Calculated properties

AuBa gate on a-ZrO₂ by r²SCAN with HSE06 band edges (remark: a learned potential made the glass; doubtful) -> barrier height ΦBp 4.36 eV